Calculated properties

1. Pd₁₀MoTa (space group C2/m): PET-OMat-S (machine-learned potential) modulus of rigidity (Hill average) 73.39 GPa, isotropic Young's modulus in the Voigt–Reuss–Hill (VRH) scheme 193.3 GPa, ν_VRH 0.317, polycrystalline longitudinal elastic wave velocity v_l 4.764 km s⁻¹, polycrystalline shear wave velocity 2.466 km s⁻¹, Debye temperature from elastic constants 330.5 K
2. BaGa2O4 (space group Ama2): MACE-MPA-0 (machine-learned potential) modulus of rigidity (Hill average) 32.93 GPa, isotropic Young's modulus in the Voigt–Reuss–Hill (VRH) scheme 85.69 GPa, highest Gamma-point phonon wavenumber of the calculated cell 739.5 cm-1, ν_VRH 0.301, polycrystalline longitudinal elastic wave velocity v_l 4.867 km s⁻¹, polycrystalline shear wave velocity 2.595 km s⁻¹
3. Au₈CuCo (space group Cmmm): EAM (force field) (remark: not the ground state) modulus of rigidity (Hill average) 33.36 GPa, isotropic Young's modulus in the Voigt–Reuss–Hill (VRH) scheme 93.66 GPa, ν_VRH 0.404, polycrystalline longitudinal elastic wave velocity v_l 3.408 km s⁻¹, polycrystalline shear wave velocity 1.369 km s⁻¹, Debye temperature from elastic constants 183.8 K
4. Mo₄RuNb (space group Cmm2): SevenNet-l3i5 (machine-learned potential) modulus of rigidity (Hill average) 51.18 GPa, isotropic Young's modulus in the Voigt–Reuss–Hill (VRH) scheme 143.6 GPa, ν_VRH 0.403, polycrystalline longitudinal elastic wave velocity v_l 5.614 km s⁻¹, polycrystalline shear wave velocity 2.261 km s⁻¹, Debye temperature from elastic constants 302.7 K
5. Hf10ZnCd (space group I4/mmm): PET-OMat-S (machine-learned potential) modulus of rigidity (Hill average) 41.47 GPa, isotropic Young's modulus in the Voigt–Reuss–Hill (VRH) scheme 108.8 GPa, highest Gamma-point phonon wavenumber of the calculated cell 147.1 cm-1, E_mix (ref. Hf₅Zn and Hf₅Cd, both P4/mmm) 15.34 meV per atom, ν_VRH 0.311, polycrystalline longitudinal elastic wave velocity v_l 3.475 km s⁻¹
6. La4RhLi2In (space group R-3m): MACE-MPA-0 (machine-learned potential) modulus of rigidity (Hill average) 6.17 GPa, isotropic Young's modulus in the Voigt–Reuss–Hill (VRH) scheme 17.44 GPa, single-crystal elastic constant C11 41.89 GPa, single-crystal elastic constant C12 39.95 GPa, single-crystal elastic constant C13 17.96 GPa, single-crystal elastic constant C33 65.50 GPa
7. Al₃Ni₂CoPtRu (space group R3m), superlattice with 1/1 periodicity: MACE-MPA-0 (machine-learned potential) modulus of rigidity (Hill average) 42.51 GPa, isotropic Young's modulus in the Voigt–Reuss–Hill (VRH) scheme 118.4 GPa, single-crystal elastic constant C11 296.2 GPa, single-crystal elastic constant C12 149.0 GPa, single-crystal elastic constant C13 114.4 GPa, single-crystal elastic constant C33 310.9 GPa
8. Ca6SnGeO2 (space group Pmma), 2 + 2 superlattice: SevenNet-l3i5+D3(BJ) (machine-learned potential) modulus of rigidity (Hill average) 38.32 GPa, isotropic Young's modulus in the Voigt–Reuss–Hill (VRH) scheme 97.26 GPa, ν_VRH 0.269, polycrystalline longitudinal elastic wave velocity v_l 5.786 km s⁻¹, polycrystalline shear wave velocity 3.252 km s⁻¹, Debye temperature from elastic constants 388.9 K
9. Hg4Cd3Se2Te5 (space group R3m): Stillinger-Weber (force field) modulus of rigidity (Hill average) 18.15 GPa, isotropic Young's modulus in the Voigt–Reuss–Hill (VRH) scheme 48.00 GPa, single-crystal elastic constant C11 71.69 GPa, single-crystal elastic constant C12 33.05 GPa, single-crystal elastic constant C13 30.49 GPa, single-crystal elastic constant C33 74.05 GPa
10. ZrSi₅N₈ (space group R-3m): PET-MAD-S 1.6+D3(BJ) (machine-learned potential) modulus of rigidity (Hill average) 201.1 GPa, isotropic Young's modulus in the Voigt–Reuss–Hill (VRH) scheme 481.4 GPa, single-crystal elastic constant C11 556.1 GPa, single-crystal elastic constant C12 132.8 GPa, single-crystal elastic constant C13 111.1 GPa, single-crystal elastic constant C33 558.9 GPa
11. Ni₆ScP₄ (space group P-6m2): SevenNet-l3i5 (machine-learned potential) modulus of rigidity (Hill average) 47.27 GPa, isotropic Young's modulus in the Voigt–Reuss–Hill (VRH) scheme 130.7 GPa, single-crystal elastic constant C11 263.3 GPa, single-crystal elastic constant C12 162.9 GPa, single-crystal elastic constant C13 148.3 GPa, single-crystal elastic constant C33 235.3 GPa
12. AgMgKTe₂ (space group I-4m2): PET-OMat-S (machine-learned potential) modulus of rigidity (Hill average) 6.35 GPa, isotropic Young's modulus in the Voigt–Reuss–Hill (VRH) scheme 17.19 GPa, single-crystal elastic constant C11 45.81 GPa, single-crystal elastic constant C12 6.09 GPa, single-crystal elastic constant C13 9.87 GPa, single-crystal elastic constant C33 35.03 GPa
13. IrHgF₆ (space group R-3): SevenNet-0 (machine-learned potential) modulus of rigidity (Hill average) 7.23 GPa, isotropic Young's modulus in the Voigt–Reuss–Hill (VRH) scheme 18.09 GPa, single-crystal elastic constant C11 17.94 GPa, single-crystal elastic constant C12 2.14 GPa, single-crystal elastic constant C13 13.20 GPa, single-crystal elastic constant C33 38.37 GPa
14. Sn₂CaSe₃ (space group P-3m1): MACE-MPA-0 (machine-learned potential) modulus of rigidity (Hill average) 22.78 GPa, isotropic Young's modulus in the Voigt–Reuss–Hill (VRH) scheme 58.90 GPa, single-crystal elastic constant C11 76.01 GPa, single-crystal elastic constant C12 27.96 GPa, single-crystal elastic constant C13 37.60 GPa, single-crystal elastic constant C33 68.45 GPa
15. Cd₃MgSe₂Te₂ (space group P3m1): r2SCAN modulus of rigidity (Hill average) 14.03 GPa, isotropic Young's modulus in the Voigt–Reuss–Hill (VRH) scheme 38.09 GPa, single-crystal elastic constant C11 64.42 GPa, single-crystal elastic constant C12 36.79 GPa, single-crystal elastic constant C13 31.14 GPa
16. Au₃Ni₂Ti₃ (space group P-62m): EAM (force field) (remark: doubtful: it relaxed to a cell whose proportions differ from the given one's by over 8%) modulus of rigidity (Hill average) 34.41 GPa, isotropic Young's modulus in the Voigt–Reuss–Hill (VRH) scheme 94.46 GPa, single-crystal elastic constant C11 166.6 GPa, single-crystal elastic constant C12 106.6 GPa, single-crystal elastic constant C13 104.3 GPa, single-crystal elastic constant C33 151.1 GPa
17. Ni2AuIn4 (space group R-3m): SevenNet-l3i5 (machine-learned potential) modulus of rigidity (Hill average) 18.70 GPa, isotropic Young's modulus in the Voigt–Reuss–Hill (VRH) scheme 51.93 GPa, ν_VRH 0.389, polycrystalline longitudinal elastic wave velocity v_l 3.376 km s⁻¹, polycrystalline shear wave velocity 1.441 km s⁻¹, Debye temperature from elastic constants 177.5 K
18. AuTa₄ (space group Fmmm): MACE-MPA-0 (machine-learned potential) modulus of rigidity (Hill average) 54.92 GPa, isotropic Young's modulus in the Voigt–Reuss–Hill (VRH) scheme 150.9 GPa, ν_VRH 0.374, polycrystalline longitudinal elastic wave velocity v_l 4.021 km s⁻¹, polycrystalline shear wave velocity 1.806 km s⁻¹, Debye temperature from elastic constants 230.7 K
19. Pb₂Co (space group I4/mcm): PET-OMat-S (machine-learned potential) modulus of rigidity (Hill average) 22.53 GPa, isotropic Young's modulus in the Voigt–Reuss–Hill (VRH) scheme 58.46 GPa, single-crystal elastic constant C11 81.57 GPa, single-crystal elastic constant C12 14.33 GPa, single-crystal elastic constant C13 40.58 GPa, single-crystal elastic constant C33 89.62 GPa
20. YInSc₂N₄ (space group P2/m): PBEsol modulus of rigidity (Hill average) 125.2 GPa, isotropic Young's modulus in the Voigt–Reuss–Hill (VRH) scheme 308.0 GPa, ν_VRH 0.230, polycrystalline longitudinal elastic wave velocity v_l 7.785 km s⁻¹, polycrystalline shear wave velocity 4.611 km s⁻¹
21. PbSnZn₂Cu₄S₈ (space group Pm): PET-OMAD-S (machine-learned potential) modulus of rigidity (Hill average) 26.39 GPa, isotropic Young's modulus in the Voigt–Reuss–Hill (VRH) scheme 70.41 GPa, highest Gamma-point phonon wavenumber of the calculated cell 336.0 cm-1, E_mix (ref. Cu₂ZnSnS₄ and Cu₂ZnPbS₄, both Pmn21) 2.274 meV per atom, ν_VRH 0.334, polycrystalline longitudinal elastic wave velocity v_l 4.565 km s⁻¹
22. AlGa₄In₂As₇ (space group R3m): PET-OMAD-S (machine-learned potential) modulus of rigidity (Hill average) 31.10 GPa, isotropic Young's modulus in the Voigt–Reuss–Hill (VRH) scheme 79.64 GPa, single-crystal elastic constant C11 107.1 GPa, single-crystal elastic constant C12 39.52 GPa, single-crystal elastic constant C13 32.63 GPa, single-crystal elastic constant C33 120.2 GPa
23. TiAl₄O₈ (space group C2/m): SevenNet-0 (machine-learned potential) modulus of rigidity (Hill average) 81.98 GPa, isotropic Young's modulus in the Voigt–Reuss–Hill (VRH) scheme 210.7 GPa, highest Gamma-point phonon wavenumber of the calculated cell 808.2 cm-1, ν_VRH 0.285, polycrystalline longitudinal elastic wave velocity v_l 8.887 km s⁻¹, polycrystalline shear wave velocity 4.871 km s⁻¹
24. ZnHgCd₂Se₄ (space group Amm2): PET-OMAD-S (machine-learned potential) modulus of rigidity (Hill average) 17.58 GPa, isotropic Young's modulus in the Voigt–Reuss–Hill (VRH) scheme 47.49 GPa, ν_VRH 0.350, polycrystalline longitudinal elastic wave velocity v_l 3.495 km s⁻¹, polycrystalline shear wave velocity 1.677 km s⁻¹, Debye temperature from elastic constants 187.6 K